Simulation summary

* Ti3Pt2PdIn2Al (space group #38): mBEEF (remark: doubtful: the average over energy may be far from the value at the Fermi level itself, and can even change the other way) electronic density of states near the Fermi level (within about 0.2 eV) 0.577 states/eV per atom
* Hf2WTiC4 (space group #160): r²SCAN electronic density of states near the Fermi level (within about 0.2 eV) 0.219 states/eV per atom
* TiNb2Ru (space group #216), under 9 GPa pressure: MS2 electronic density of states near the Fermi level (within about 0.2 eV) 0.921 states/eV per atom, mean Fermi speed 4.566 10⁵ m/s
* LaAgZn2 (space group #160): HSE electronic density of states near the Fermi level (within about 0.2 eV) 0.692 states/eV per atom, mean Fermi speed 4.347 10⁵ m/s